First-principles data

Task: estimate the HSE06 fit to orders result for Rb2CuPd2S4 [C2/m] (transition: Néel).
Answer: Weiss temperature θ from exchange constants fitted to HSE06 spin-configuration energies 22 K